Computed values

HSE06 gives the (100) surface of KHS (Cmcm) (7.0 Å film) a surface energy of 0.16 J/m².